| compound | space group | method | result |
|---|---|---|---|
| Mg2Sn5Te8 | P-3m1 | r2SCAN meta-GGA | volume of the conventional unit cell 501.9 Å³; number of formula units Z 1; volume per atom 33.46 Å³ |
| L12 Cu3Au | - | rVV10 | unit-cell volume (4 atoms) 55.28 Å³ |
| KCo2Zn6In3 | P6/mmm | DFT (PBE) | unit-cell volume (12 atoms) 257.9 Å³; volume per atom 21.49 Å³ |
| Rb2TiCl6 | P-3m1 | DFT (PBEsol) | unit-cell volume (9 atoms) 239.6 Å³ |
| Cu20O8(NO4)(AsO4)7 | P1 | r2SCAN+U | volume of the conventional unit cell 776.6 Å³; number of atoms in the cell 68 |
| B4P3As | R3m | GFN1-xTB (tight binding) | unit cell volume (hexagonal axes) 293.7 Å³; number of formula units Z 3; volume per atom 12.24 Å³ |
| Ti2Rh9Cu | P4/mmm | r2SCAN meta-GGA | volume of the unit cell 164.8 Å³; number of atoms in the cell 12 |
| Ba2SiS4 | P21/m | DFT (PBEsol) | cell volume V 363.8 Å³; number of formula units Z 2 |
| BaLiZnAl | R3m | vdW-DF | volume of the conventional unit cell (hexagonal axes) 325.9 Å³; number of atoms in the cell 12 |
| Y2MgFeO6 | P21/c | DFT (PBE) | unit cell volume (20 atoms) 220.0 Å³; volume per atom 11.00 Å³ |
| half-Heusler YPdBi | F-43m | r2SCAN meta-GGA | unit cell volume 299.2 Å³; number of formula units Z 4 |
| CoAl2 | Fm-3m | r2SCAN meta-GGA | cell volume V (Z = 4) 176.3 Å³ |
| ZrAgZn2 | Fm-3m | r2SCAN meta-GGA | conventional cell volume 265.4 Å³; number of formula units Z 4 |
| CrIrTe | Cmcm | HSE06+D3(BJ) | unit cell volume (Z = 4) 219.9 Å³; volume per atom 18.32 Å³ |
| PNbSe4 | Cmmm | PET-OMat-S (machine-learned potential) | unit cell volume (Z = 2) 285.3 Å³ |
| PtSnSi | R-3m | r2SCAN meta-GGA | conventional cell volume (hexagonal axes, 18 atoms) 356.8 Å³ |